CaLa4Ru [P2_1/m] was studied in r2SCAN, where its electric field gradient Vzz at Ru equals -6.19 ×10²¹ V/m², its ηQ(Ru) equals 0.88, its absolute value of the nuclear quadrupole coupling constant of ruthenium equals 68.8 MHz and its frequency of the uppermost Ru NQR line equals 18.6 MHz.